* ZrNb3Mn6Si2 (zirconium niobium manganese silicide) [P3m1], double counting: fixed, bands: r2scan, kelvin: 600: r2SCAN+DMFT at 600 K with a fixed double counting, paramagnetic E_g (DMFT, paramagnetic) 0.0 eV, largest persistent on-site moment along one axis in the paramagnetic DMFT solution 1.02 μ_B, largest equal-time local moment ⟨m_z²⟩^(1/2) from dynamical mean-field theory (DMFT) 2.22 μ_B
* K4InTi4SbTe8 [P3m1], double counting: fixed, kelvin: 600: PBEsol+DMFT at 600 K with a fixed double counting, paramagnetic E_g (DMFT, paramagnetic) 0.0 eV, mass renormalisation factor within DMFT 1.82, DMFT Sommerfeld coefficient per mole of formula units 106.5 mJ/(mol K²), largest persistent on-site moment along one axis in the paramagnetic DMFT solution 0.79 μ_B, largest equal-time local moment ⟨m_z²⟩^(1/2) from dynamical mean-field theory (DMFT) 1.69 μ_B
* Ni3AuS4 [R-3m], double counting: fixed, bands: pbesol, kelvin: 600: PBEsol+DMFT at 600 K with a fixed double counting, paramagnetic E_g (DMFT, paramagnetic) 0.0 eV, mass renormalisation factor within DMFT 1.52, DMFT Sommerfeld coefficient per mole of formula units 21.8 mJ/(mol K²), largest persistent on-site moment along one axis in the paramagnetic DMFT solution 0.31 μ_B, largest equal-time local moment ⟨m_z²⟩^(1/2) from dynamical mean-field theory (DMFT) 1.14 μ_B
* Mo2Fe2GeSi [Pmc21], double counting: fixed, bands: r2scan, kelvin: 600: r2SCAN+DMFT at 600 K with a fixed double counting, paramagnetic E_g (DMFT, paramagnetic) 0.0 eV, largest persistent on-site moment along one axis in the paramagnetic DMFT solution 1.00 μ_B, largest equal-time local moment ⟨m_z²⟩^(1/2) from dynamical mean-field theory (DMFT) 1.97 μ_B
* ZrRhSn [P-62c]: r2SCAN+DMFT at 600 K with a fixed double counting, paramagnetic E_g (DMFT, paramagnetic) 0.0 eV, mass renormalisation factor within DMFT 1.03, DMFT Sommerfeld coefficient per mole of formula units 3.4 mJ/(mol K²), instantaneous local moment (DFT+DMFT) 1.191 μ_B, DMFT persistent local moment 0.03 μ_B
* Sc-Fe-Pt compound Sc2FePt [Fm-3m], double counting: fixed, bands: pbesol, kelvin: 600: PBEsol+DMFT at 600 K with a fixed double counting, paramagnetic E_g (DMFT, paramagnetic) 0.0 eV, mass renormalisation factor within DMFT 1.50, DMFT Sommerfeld coefficient per mole of formula units 5.4 mJ/(mol K²), largest persistent on-site moment along one axis in the paramagnetic DMFT solution 0.47 μ_B, largest equal-time local moment ⟨m_z²⟩^(1/2) from dynamical mean-field theory (DMFT) 1.75 μ_B
* Nb4Mn6ZnGa [P-3m1], double counting: fixed, bands: r2scan, kelvin: 600: r2SCAN+DMFT at 600 K with a fixed double counting, paramagnetic E_g (DMFT, paramagnetic) 0.0 eV, mass renormalisation factor within DMFT 1.45, DMFT Sommerfeld coefficient per mole of formula units 47.0 mJ/(mol K²), largest persistent on-site moment along one axis in the paramagnetic DMFT solution 0.51 μ_B, largest equal-time local moment ⟨m_z²⟩^(1/2) from dynamical mean-field theory (DMFT) 2.00 μ_B
* Pd2NiIn [Fm-3m], j: 0.1, double counting: fixed, kelvin: 600: PBEsol+DMFT at 600 K with J = 0.1 eV and a fixed double counting, paramagnetic E_g (DMFT, paramagnetic) 0.0 eV, mass renormalisation factor within DMFT 2.10, DMFT Sommerfeld coefficient per mole of formula units 9.3 mJ/(mol K²), largest persistent on-site moment along one axis in the paramagnetic DMFT solution 0.40 μ_B, largest equal-time local moment ⟨m_z²⟩^(1/2) from dynamical mean-field theory (DMFT) 1.00 μ_B
* Cr2FeP3 (chromium iron phosphide) [P21/c], double counting: fixed, bands: pbesol, kelvin: 600: PBEsol+DMFT at 600 K with a fixed double counting, paramagnetic E_g (DMFT, paramagnetic) 0.0 eV, mass renormalisation factor within DMFT 2.24, DMFT Sommerfeld coefficient per mole of formula units 43.9 mJ/(mol K²), largest persistent on-site moment along one axis in the paramagnetic DMFT solution 1.22 μ_B, largest equal-time local moment ⟨m_z²⟩^(1/2) from dynamical mean-field theory (DMFT) 2.25 μ_B
* NaCa6Mn7Te14 (sodium calcium manganese telluride) [P-3], double counting: fixed, bands: r2scan, kelvin: 600: r2SCAN+DMFT at 600 K with a fixed double counting, paramagnetic E_g (DMFT, paramagnetic) 0.0 eV, largest persistent on-site moment along one axis in the paramagnetic DMFT solution 4.51 μ_B, largest equal-time local moment ⟨m_z²⟩^(1/2) from dynamical mean-field theory (DMFT) 4.56 μ_B
* MgScTi3V3N8 [R-3m], double counting: fixed, bands: r2scan, kelvin: 600: r2SCAN+DMFT at 600 K with a fixed double counting, paramagnetic E_g (DMFT, paramagnetic) 0.0 eV
* Nb4Ga2C (niobium gallium carbide) [Fd-3m]: PBEsol+DMFT at 600 K with a fixed double counting, paramagnetic E_g (DMFT, paramagnetic) 0.0 eV, mass renormalisation factor within DMFT 1.10, DMFT Sommerfeld coefficient per mole of formula units 5.9 mJ/(mol K²), largest equal-time local moment ⟨m_z²⟩^(1/2) from dynamical mean-field theory (DMFT) 1.75 μ_B, largest persistent on-site moment along one axis in the paramagnetic DMFT solution 0.10 μ_B
* TiTaMn2 [Fm-3m], double counting: fixed, bands: pbesol, kelvin: 600: PBEsol+DMFT at 600 K with a fixed double counting, paramagnetic E_g (DMFT, paramagnetic) 0.0 eV, mass renormalisation factor within DMFT 1.31, DMFT Sommerfeld coefficient per mole of formula units 10.4 mJ/(mol K²), DMFT persistent local moment 0.23 μ_B, instantaneous local moment (DFT+DMFT) 1.86 μ_B
* NaSr3RuO6 (sodium strontium ruthenium oxide) [R-3c], double counting: following, bands: r2scan, kelvin: 600: r2SCAN+DMFT at 600 K, paramagnetic E_g (DMFT, paramagnetic) 1.4 eV, largest persistent on-site moment along one axis in the paramagnetic DMFT solution 2.37 μ_B, largest equal-time local moment ⟨m_z²⟩^(1/2) from dynamical mean-field theory (DMFT) 2.68 μ_B
* Fe5Si3 [P63/mcm]: PBEsol+DMFT at 600 K with a fixed double counting, paramagnetic E_g (DMFT, paramagnetic) 0.0 eV, mass renormalisation factor within DMFT 2.66, DMFT Sommerfeld coefficient per mole of formula units 110.5 mJ/(mol K²), largest equal-time local moment ⟨m_z²⟩^(1/2) from dynamical mean-field theory (DMFT) 2.02 μ_B, largest persistent on-site moment along one axis in the paramagnetic DMFT solution 1.13 μ_B [experiment: band gap = 0 eV (metallic, no gap)]
* MnAs2 (manganese arsenide) [Pnnm], double counting: fixed, bands: pbesol, kelvin: 600: PBEsol+DMFT at 600 K with a fixed double counting, paramagnetic E_g (DMFT, paramagnetic) 0.0 eV, DMFT persistent local moment 2.90 μ_B, largest equal-time local moment ⟨m_z²⟩^(1/2) from dynamical mean-field theory (DMFT) 3.17 μ_B
* Ti3Ni3Zn2Ga [Amm2]: PBEsol+DMFT at 600 K with a fixed double counting, paramagnetic E_g (DMFT, paramagnetic) 0.0 eV, mass renormalisation factor within DMFT 1.21, DMFT Sommerfeld coefficient per mole of formula units 14.8 mJ/(mol K²), largest equal-time local moment ⟨m_z²⟩^(1/2) from dynamical mean-field theory (DMFT) 1.66 μ_B, largest persistent on-site moment along one axis in the paramagnetic DMFT solution 0.19 μ_B
* CoPd7S2 [P1], double counting: fixed, bands: pbesol, kelvin: 600: PBEsol+DMFT at 600 K with a fixed double counting, paramagnetic E_g (DMFT, paramagnetic) 0.0 eV, largest persistent on-site moment along one axis in the paramagnetic DMFT solution 1.63 μ_B, largest equal-time local moment ⟨m_z²⟩^(1/2) from dynamical mean-field theory (DMFT) 1.88 μ_B
* Co-Ga compound Co3Ga2 [P4/mmm]: r2SCAN+DMFT at 600 K with a fixed double counting, paramagnetic E_g (DMFT, paramagnetic) 0.0 eV, largest equal-time local moment ⟨m_z²⟩^(1/2) from dynamical mean-field theory (DMFT) 1.73 μ_B, largest persistent on-site moment along one axis in the paramagnetic DMFT solution 1.25 μ_B
* LaMnSi2 (lanthanum manganese silicide) [Cmcm], double counting: fixed, kelvin: 600: r2SCAN+DMFT at 600 K with a fixed double counting, paramagnetic E_g (DMFT, paramagnetic) 0.0 eV, largest persistent on-site moment along one axis in the paramagnetic DMFT solution 2.67 μ_B, largest equal-time local moment ⟨m_z²⟩^(1/2) from dynamical mean-field theory (DMFT) 3.07 μ_B
* Co-In-Sn compound CoInSn [Pnma]: PBEsol+DMFT at 600 K with a fixed double counting, paramagnetic E_g (DMFT, paramagnetic) 0.0 eV, mass renormalisation factor within DMFT 1.39, DMFT Sommerfeld coefficient per mole of formula units 7.9 mJ/(mol K²), largest equal-time local moment ⟨m_z²⟩^(1/2) from dynamical mean-field theory (DMFT) 1.39 μ_B, largest persistent on-site moment along one axis in the paramagnetic DMFT solution 0.22 μ_B